crystal; symmetry; case; functional; remark; result
ZnPb4Se2Te3; C2/m; on the lattice of ZnHg4Se2Te3; DFT-PBEsol; -; density of electronic states g(E) within roughly 0.2 eV on either side of the Fermi level 0.092 states/eV per atom
ZrPd2Ga; Fm-3m; -; TM; -; "density of electronic states g(E) within roughly 0.2 eV on either side of the Fermi level 0.663 states/eV per atom; ⟨vF⟩ 3.734 10⁵ m/s"
HgSnSeTe; Amm2; -; vdW-DF3-opt2; -; "density of electronic states g(E) within roughly 0.2 eV on either side of the Fermi level 0.374 states/eV per atom; ⟨vF⟩ 9.634 10⁵ m/s"
RuAl8; -; (100) film, around 13 Å thick, {110} surface in the parent cubic setting, substitutional Ga on the outermost Al sites; HISS; -; density of electronic states g(E) within roughly 0.2 eV on either side of the Fermi level 0.363 states/eV per atom
Mg2Ga; P63/mmc; -; PBEsol+D3; -; density of electronic states g(E) within roughly 0.2 eV on either side of the Fermi level 0.365 states/eV per atom
LaAuZnAs2; P3m1; -; SCAN+rVV10; -; density of electronic states g(E) within roughly 0.2 eV on either side of the Fermi level 0.058 states/eV per atom
SrIrZn2; R-3m; -; HSE03; -; "density of electronic states g(E) within roughly 0.2 eV on either side of the Fermi level 0.473 states/eV per atom; ⟨vF⟩ 5.156 10⁵ m/s"
TaSiAs; P3112; -; SCAN; doubtful: the average over energy may be far from the value at the Fermi level itself, and can even change the other way; density of electronic states g(E) within roughly 0.2 eV on either side of the Fermi level 0.430 states/eV per atom
Rb2CuNiCl6; P-3m1; +2% (0001) biaxial strain, out-of-plane dimension fixed; DFT-PBEsol; doubtful: the average over energy may be far from the value at the Fermi level itself, and can even change the other way; density of electronic states g(E) within roughly 0.2 eV on either side of the Fermi level 0.792 states/eV per atom
Pd2Ni3In3; P-62m; -; DFT-r2SCAN; -; density of electronic states g(E) within roughly 0.2 eV on either side of the Fermi level 0.446 states/eV per atom
NbSn2Se2S4; C2/m; -; r2SCAN+D3(BJ)-ATM; -; density of electronic states g(E) within roughly 0.2 eV on either side of the Fermi level 0.229 states/eV per atom
Ga2Al3N3P2; R3m; at 5 GPa; WC; -; density of electronic states g(E) within roughly 0.2 eV on either side of the Fermi level 0.102 states/eV per atom
Rh2ZnGe; Fm-3m; -; rev-vdW-DF2; -; "density of electronic states g(E) within roughly 0.2 eV on either side of the Fermi level 0.484 states/eV per atom; ⟨vF⟩ 3.994 10⁵ m/s"
Y2Pt5P2; P4/mmm; on the lattice of Y2Rh5P2; DFT-PBEsol; -; density of electronic states g(E) within roughly 0.2 eV on either side of the Fermi level 0.337 states/eV per atom
Mg2ZnIn; Cmmm; -; r2SCAN+rVV10; doubtful; density of electronic states g(E) within roughly 0.2 eV on either side of the Fermi level 0.305 states/eV per atom
GdH3; P63/mmc; -1% (0001) biaxial strain; PBEsol+SOC; -; "density of electronic states g(E) within roughly 0.2 eV on either side of the Fermi level 0.039 states/eV per atom; maximum local spin moment 6.756 μ_B; largest single-atom μ_orb (magnitude) 0.014 μ_B"
CaZnGeH; P4/nmm; on the lattice of CaNiGeH; BEEF-vdW; -; density of electronic states g(E) within roughly 0.2 eV on either side of the Fermi level 0.276 states/eV per atom
CeZn2Al2; I4/mmm; (100) surface plane, t_film = 6.2 Å; DFT-r2SCAN; doubtful: the cell isn't fully relaxed; "density of electronic states g(E) within roughly 0.2 eV on either side of the Fermi level 0.676 states/eV per atom; spin polarization around the Fermi energy 6.82 %; maximum local spin moment 1.164 μ_B"
TiMoAs2; Pmc21; +2% uniaxial strain along [001], other dimensions held; SOGGA; -; "density of electronic states g(E) within roughly 0.2 eV on either side of the Fermi level 0.445 states/eV per atom; strain energy per atom 4.720 meV/atom; applied uniaxial stress (σ > 0 for tension) 4.826 GPa"
HfPdNi2Si4; Pm; -; DFT (LDA); -; density of electronic states g(E) within roughly 0.2 eV on either side of the Fermi level 0.432 states/eV per atom
Zr2AgNi3In2; P-4m2; +1.5% uniaxial strain along [001]; r2SCAN+SOC; -; density of electronic states g(E) within roughly 0.2 eV on either side of the Fermi level 0.636 states/eV per atom
LiYSe2; P4/mmm; constrained to the LiYS2 lattice; WC; -; density of electronic states g(E) within roughly 0.2 eV on either side of the Fermi level 0.117 states/eV per atom
Ni3Sn2Sb2; Cm; (010) surface, 8.1 Å film; r2SCAN+rVV10; -; density of electronic states g(E) within roughly 0.2 eV on either side of the Fermi level 0.516 states/eV per atom
Ti3WAl2C2; P3m1; (11-20) surface plane, t_film = 7.5 Å; r2SCAN+SOC; -; density of electronic states g(E) within roughly 0.2 eV on either side of the Fermi level 0.544 states/eV per atom